DFT results

- H in W with 12 ppm vacancies at 500 °C and −1 GPa: PBE with harmonic transition-state theory and trapping (remark: positive pressure is hydrostatic tension) decimal logarithm of the permeability coefficient Φ in mol s⁻¹ m⁻¹ Pa^(−½) -15.02